Simulation summary

- Ba8AuP5 (I-4): r2SCAN+rVV10 energy above hull (E_hull) 0.0 meV/atom, cohesive energy 4.04 eV/atom, ρ_calc 5.19 g/cm³, formation energy with SOC -1.226 eV/atom
- Tl2Cr2SnSe6 (C2/m): r2SCAN+rVV10 energy above hull (E_hull) 0.0 meV/atom, cohesive energy 3.55 eV/atom, ρ_calc 6.49 g/cm³, formation energy with SOC -0.628 eV/atom
- CaAc2CoO6 (P21/c): r2SCAN+U energy above hull (E_hull) 18 meV/atom, ρ_calc 8.09 g/cm³, formation energy with SOC -2.866 eV/atom
- Ce2OCl3 (C2/m): r2SCAN+U energy above hull (E_hull) 2 meV/atom, ρ_calc 4.41 g/cm³
- AgGa2AsSe2 (I-4m2): r2SCAN+rVV10 energy above hull (E_hull) 24 meV/atom, cohesive energy 3.42 eV/atom, ρ_calc 5.57 g/cm³
- SrHgAs2O7 (P-1): DFT-r2SCAN energy above hull (E_hull) 0.0 meV/atom, cohesive energy 4.20 eV/atom, ρ_calc 5.89 g/cm³, formation energy with SOC -1.656 eV/atom
- BaB2S4 (R-3): r2SCAN+rVV10 energy above hull (E_hull) 34 meV/atom, cohesive energy 5.01 eV/atom, ρ_calc 2.83 g/cm³
- BaCu3GaS4 (P3221): DFT-r2SCAN energy above hull (E_hull) 8 meV/atom, cohesive energy 4.09 eV/atom, ρ_calc 4.88 g/cm³